Computed values

formula, space group, system, theory, surface energy [J/m²]
ZnBeTe₂, I4̄2d, (102) face, r²SCAN+rVV10, 0.50